formula, method, remark, result
amorphous Ta54Nb46 oxide, r2SCAN+rVV10, a learned potential made the glass; the cells have voids, "constant-volume specific heat (harmonic approximation, 500 K) 0.425 J/(g K); constant-volume specific heat (harmonic approximation, 600 K) 0.441 J/(g K)"
amorphous Ga₂₃Te₇Se₇₀ (at.%), r2SCAN+rVV10, a learned potential made the glass, "constant-volume specific heat (harmonic approximation, 100 K) 0.218 J/(g K); constant-volume specific heat (harmonic approximation, 150 K) 0.259 J/(g K); constant-volume specific heat (harmonic approximation, 200 K) 0.279 J/(g K); constant-volume specific heat (harmonic approximation, 250 K) 0.290 J/(g K); constant-volume specific heat (harmonic approximation, 300 K) 0.296 J/(g K); constant-volume specific heat (harmonic approximation, 400 K) 0.302 J/(g K)"
amorphous Zn46In26Si15Ga13 oxide, r2SCAN+rVV10, a learned potential made the glass, "constant-volume specific heat (harmonic approximation, 100 K) 0.211 J/(g K); constant-volume specific heat (harmonic approximation, 150 K) 0.303 J/(g K); constant-volume specific heat (harmonic approximation, 200 K) 0.373 J/(g K); constant-volume specific heat (harmonic approximation, 250 K) 0.426 J/(g K); constant-volume specific heat (harmonic approximation, 300 K) 0.465 J/(g K); constant-volume specific heat (harmonic approximation, 400 K) 0.517 J/(g K)"
"amorphous SiO₂–Li₂O (90.7 mol% SiO₂, 9.3 mol% Li₂O)", r2SCAN+rVV10, a learned potential made the glass, "constant-volume specific heat (harmonic approximation, 100 K) 0.280 J/(g K); constant-volume specific heat (harmonic approximation, 150 K) 0.443 J/(g K); constant-volume specific heat (harmonic approximation, 200 K) 0.579 J/(g K); constant-volume specific heat (harmonic approximation, 250 K) 0.693 J/(g K); constant-volume specific heat (harmonic approximation, 300 K) 0.788 J/(g K); constant-volume specific heat (harmonic approximation, 400 K) 0.932 J/(g K)"
amorphous (SiO₂)₀.₅₂₉(B₂O₃)₀.₂₅₇(Y₂O₃)₀.₂₁₃, r2SCAN+rVV10, a learned potential made the glass, "constant-volume specific heat (harmonic approximation, 500 K) 0.795 J/(g K); constant-volume specific heat (harmonic approximation, 600 K) 0.844 J/(g K)"
amorphous (Bi₂O₃)₀.₁₁₇(SiO₂)₀.₁₁₂(TeO₂)₀.₇₇₁, r2SCAN+rVV10, a learned potential made the glass, "constant-volume specific heat (harmonic approximation, 100 K) 0.173 J/(g K); constant-volume specific heat (harmonic approximation, 150 K) 0.235 J/(g K); constant-volume specific heat (harmonic approximation, 200 K) 0.281 J/(g K); constant-volume specific heat (harmonic approximation, 250 K) 0.315 J/(g K); constant-volume specific heat (harmonic approximation, 300 K) 0.340 J/(g K); constant-volume specific heat (harmonic approximation, 400 K) 0.374 J/(g K)"
amorphous (Ga₂O₃)₀.₃₃₃(GeO₂)₀.₄(WO₃)₀.₂₆₇, r2SCAN+rVV10, a learned potential made the glass, "constant-volume specific heat (harmonic approximation, 100 K) 0.189 J/(g K); constant-volume specific heat (harmonic approximation, 150 K) 0.273 J/(g K); constant-volume specific heat (harmonic approximation, 200 K) 0.337 J/(g K); constant-volume specific heat (harmonic approximation, 250 K) 0.387 J/(g K); constant-volume specific heat (harmonic approximation, 300 K) 0.426 J/(g K); constant-volume specific heat (harmonic approximation, 400 K) 0.479 J/(g K)"
amorphous (Al₂O₃)₀.₄₆(SiO₂)₀.₄₆₇(TiO₂)₀.₀₇₃, r2SCAN+rVV10, a learned potential made the glass, "constant-volume specific heat (harmonic approximation, 500 K) 0.986 J/(g K); constant-volume specific heat (harmonic approximation, 600 K) 1.04 J/(g K)"
amorphous Co72Ta11Fe10Zr7, r2SCAN, a learned potential made the glass; some cells are partly ordered, "constant-volume specific heat (harmonic approximation, 500 K) 0.326 J/(g K); constant-volume specific heat (harmonic approximation, 600 K) 0.329 J/(g K)"
amorphous Al₀.₄₂Y₀.₃₂Hf₀.₂₆O₀.₉N₀.₄₉, r2SCAN+rVV10, a learned potential made the glass, "constant-volume specific heat (harmonic approximation, 100 K) 0.155 J/(g K); constant-volume specific heat (harmonic approximation, 150 K) 0.238 J/(g K); constant-volume specific heat (harmonic approximation, 200 K) 0.307 J/(g K); constant-volume specific heat (harmonic approximation, 250 K) 0.360 J/(g K); constant-volume specific heat (harmonic approximation, 300 K) 0.400 J/(g K); constant-volume specific heat (harmonic approximation, 400 K) 0.452 J/(g K)"
amorphous 31.2In₂O₃·31.2Ga₂O₃·37.5ZnO, r2SCAN+rVV10, a learned potential made the glass, "constant-volume specific heat (harmonic approximation, 100 K) 0.192 J/(g K); constant-volume specific heat (harmonic approximation, 150 K) 0.278 J/(g K); constant-volume specific heat (harmonic approximation, 200 K) 0.343 J/(g K); constant-volume specific heat (harmonic approximation, 250 K) 0.392 J/(g K); constant-volume specific heat (harmonic approximation, 300 K) 0.427 J/(g K); constant-volume specific heat (harmonic approximation, 400 K) 0.471 J/(g K)"
amorphous C₆₀H₄₀ (mass density 2.391 g cm⁻³), r2SCAN+rVV10, a learned potential made the glass; the glass is under strong stress, "constant-volume specific heat (harmonic approximation, 100 K) 0.112 J/(g K); constant-volume specific heat (harmonic approximation, 150 K) 0.259 J/(g K); constant-volume specific heat (harmonic approximation, 200 K) 0.433 J/(g K); constant-volume specific heat (harmonic approximation, 250 K) 0.625 J/(g K); constant-volume specific heat (harmonic approximation, 300 K) 0.826 J/(g K); constant-volume specific heat (harmonic approximation, 400 K) 1.22 J/(g K)"
amorphous Ge₃₀As₃₂Te₃₈ (at.%), r2SCAN+rVV10, a learned potential made the glass, "constant-volume specific heat (harmonic approximation, 100 K) 0.194 J/(g K); constant-volume specific heat (harmonic approximation, 150 K) 0.227 J/(g K); constant-volume specific heat (harmonic approximation, 200 K) 0.242 J/(g K); constant-volume specific heat (harmonic approximation, 250 K) 0.249 J/(g K); constant-volume specific heat (harmonic approximation, 300 K) 0.254 J/(g K); constant-volume specific heat (harmonic approximation, 400 K) 0.258 J/(g K)"
"amorphous Ga₂O₃–ZrO₂ (70.9 mol% Ga₂O₃, 29.1 mol% ZrO₂)", r2SCAN+rVV10, a learned potential made the glass, "constant-volume specific heat (harmonic approximation, 500 K) 0.578 J/(g K); constant-volume specific heat (harmonic approximation, 600 K) 0.599 J/(g K)"
"amorphous Ga₂O₃–ZnO (61.3 mol% Ga₂O₃, 38.7 mol% ZnO)", r2SCAN+rVV10, a learned potential made the glass, "constant-volume specific heat (harmonic approximation, 500 K) 0.581 J/(g K); constant-volume specific heat (harmonic approximation, 600 K) 0.601 J/(g K)"
amorphous Sb55Sn7Se38, r2SCAN+rVV10, a learned potential made the glass, "constant-volume specific heat (harmonic approximation, 500 K) 0.234 J/(g K); constant-volume specific heat (harmonic approximation, 600 K) 0.235 J/(g K)"
"amorphous Al₂O₃–MgO–ZrO₂ (66.7 mol% Al₂O₃, 23.3 mol% MgO, 10 mol% ZrO₂)", r2SCAN+rVV10, a learned potential made the glass, "constant-volume specific heat (harmonic approximation, 500 K) 0.960 J/(g K); constant-volume specific heat (harmonic approximation, 600 K) 1.01 J/(g K)"
amorphous Ge₁₆Se₅₄S₃₀ (at.%), r2SCAN+rVV10, a learned potential made the glass, "constant-volume specific heat (harmonic approximation, 500 K) 0.379 J/(g K); constant-volume specific heat (harmonic approximation, 600 K) 0.382 J/(g K)"
amorphous Ag₈Si₂₉S₆₃ (at.%), r2SCAN+rVV10, a learned potential made the glass, "constant-volume specific heat (harmonic approximation, 100 K) 0.298 J/(g K); constant-volume specific heat (harmonic approximation, 150 K) 0.402 J/(g K); constant-volume specific heat (harmonic approximation, 200 K) 0.476 J/(g K); constant-volume specific heat (harmonic approximation, 250 K) 0.527 J/(g K); constant-volume specific heat (harmonic approximation, 300 K) 0.563 J/(g K); constant-volume specific heat (harmonic approximation, 400 K) 0.605 J/(g K)"